We ran DFT-r2SCAN on monoclinic Ru2Li3O6 (C2/m) and found that its principal EFG component Vzz at the Ru site is 7.34 ×10²¹ V/m², its Ru-site field-gradient asymmetry parameter is 0.57, its magnitude of CQ(Ru) is 81.7 MHz and its maximum ruthenium nuclear quadrupole resonance (NQR) frequency is 23.2 MHz.

When rhombohedral Al10ZnO16 (R3m) is calculated with DFT-r2SCAN, the energy above the convex hull is 29 meV/atom, the cohesive energy Ec is 6.24 eV/atom and the ρ is 3.92 g/cm³.

When Sn on Si's site next to interstitial Ni in diamond cubic Si (Fd-3m) is calculated with DFT-HSE06 (remark: Sn_Si–Ni_i(0) is lower with its parts further apart; shallow levels aren't counted), the lowest stable q is 0 e.

When monoclinic W2ScYN6 (C2/c) is calculated with DFT-r2SCAN, the √⟨u²⟩ per Cartesian component for Y at 0 K is 0.036 Å, the √⟨u²⟩ per Cartesian component for Sc at 0 K is 0.042 Å, the √⟨u²⟩ per Cartesian component for W at 0 K is 0.027 Å and the √⟨u²⟩ per Cartesian component for N at 0 K is 0.057 Å.

When Ta3Mo2Rh (P4/mmm) is calculated with PET-OMAD-S (machine-learned potential) (remark: without LO-TO splitting), the highest Γ-point phonon frequency is 244 cm-1.

When the (100) facet of orthorhombic GaNi2Ac2 (Immm) (spin-unpolarized) is calculated with DFT-r2SCAN, the surface energy is 0.74 J/m^2.

When Ni0.75Pt0.25 (alloy) is measured, the saturation moment per atom is 0.44 μB. We ran r²SCAN+SOC on Ni3Pt (Cmmm) and found that its magnetocrystalline anisotropy energy per unit volume is 2.88 MJ/m³, its magneto-crystalline anisotropy energy E_MCA is 0.29 meV per magnetic atom, its magnetic anisotropy field HK is 11 T, its magnetic hardness parameter κ is 2.79, its upper bound on (BH)_max is 93 kJ/m³ and its spin magnetization μ₀M is 0.68 T.

We ran DFT-r2SCAN on YAu4Bi (F-43m) and found that its volume is 21.2 Å³ per atom.